DFT results

K2Sb2Se3S [P1] / r2SCAN+rVV10 shifted to the HSE06 gap / calculated onset above band gap: 0.19 eV / onset of direct absorption at 10 per μm: 2.69 eV / direct absorption at 589 nm: 1.6 per μm / efficiency of an ideal solar cell 0.5 μm thick by direct absorption: 19.8 %
BiMnO3 [C2/c] / r2SCAN+U shifted to the HSE06 gap / calculated onset above band gap: 0.07 eV / onset of direct absorption at 10 per μm: 2.28 eV / direct absorption at 589 nm: 7.9 per μm / efficiency of an ideal solar cell 0.5 μm thick by direct absorption: 27.1 %
Cr2P5O15 [P2/c] / r2SCAN+U shifted to the HSE06 gap / calculated onset above band gap: 0.04 eV / onset of direct absorption at 10 per μm: 0.69 eV / direct absorption at 589 nm: 0.00 per μm
MnVO4 [Cm] / r2SCAN+U shifted to the HSE06 gap / calculated onset above band gap: 0.23 eV / onset of direct absorption at 10 per μm: 2.40 eV / direct absorption at 589 nm: 0.00 per μm / efficiency of an ideal solar cell 0.5 μm thick by direct absorption: 16.0 %